Calculated properties

hexagonal dinickel germanide (Ni2Ge) in P6_3/mmc, No. 194 / PBEsol / unit cell volume: 68.57 Å³ / number of formula units Z: 2
monoclinic YScTaNbO8 in P2, No. 3 / PBEsol / conventional cell volume: 143.6 Å³ / number of formula units Z: 1
trigonal Nb4CoPtAl6 in P-3m1, No. 164 / PBEsol / volume of the conventional unit cell: 179.3 Å³ / number of atoms in the cell: 12 / volume per atom: 14.94 Å³
rhombohedral Nb4WC5 in R-3m, No. 166 / PBE / unit cell volume (hexagonal axes, 30 atoms): 332.8 Å³
Rb3TaO4 in Pnma / r²SCAN+rVV10 / conventional cell volume (32 atoms): 762.9 Å³
BeGeAs2 in I-42d / HSEsol / cell volume V: 309.0 Å³ / number of atoms in the cell: 16
Ti2NbGe2 in P4/mbm / r2SCAN / cell volume: 161.5 Å³ / number of formula units Z: 2
Sc2Hf3Zr in C2/c / r2SCAN / unit-cell volume: 555.4 Å³ / number of formula units Z: 4